First-principles data

HSE06+D3 gives a 2D sheet of Sb2SeTe2 in P21/m, No. 11 (number of layers: 2) a cleaving energy of 0.25 J m-2.

BLYP+D3(BJ) gives a 2D sheet of AlSe in P63mc, No. 186 (1 monolayer) a cleaving energy of 0.55 J m-2.

r2SCAN+D3(BJ) gives a 2D sheet of ordered Hf0.6Zr0.4S1.2Te0.8 in Cm, No. 8 (number of layers: 2) a cleaving energy of 0.32 J m-2.

r2SCAN+rVV10 gives a 2D sheet of PtS2 in Pbca, No. 61 (number of layers: 2) a cleaving energy of 0.40 J m-2.

HSE06+D3 gives a 2D sheet of InBr3 in C2/m, No. 12 (number of layers: 2) a cleaving energy of 0.13 J m-2.

PBEsol+D3 predicts that a 2D sheet of LuInI6 in C2, No. 5 (number of layers: 2) has a cleaving energy of 0.25 J m-2.

r2SCAN+rVV10 gives a sheet of NiS2 in P21/c (2 layers) a cleaving energy of 0.48 J m-2.

rev-vdW-DF2 predicts that a 2D sheet of ordered SnS0.5Se1.5 in Pmn21, No. 31 (1 monolayer) has a cleaving energy of 0.28 J m-2.

r2SCAN+D3(BJ) predicts that a 2D sheet of ordered PtS1.25Te0.75 in Pm, No. 6 (1 monolayer) has a cleaving energy of 0.52 J m-2.

rVV10 predicts that a sheet of MoVPt2Se8 in P2 (1 layer) has a cleaving energy of 0.48 J m-2.

rVV10 predicts that a 2D sheet of NbSn3S8 in C2/m, No. 12 (1 monolayer) has a cleaving energy of 0.36 J m-2.

HSE06+D3 predicts that a sheet of YZnPS in R-3m (1 layer) has a cleaving energy of 0.22 J m-2.